First-principles data

[GFN1-xTB (tight binding)] tetragonal Ge3C2 [I-4m2, No. 119]: unit cell volume = 317.2 Å³, number of atoms in the cell = 20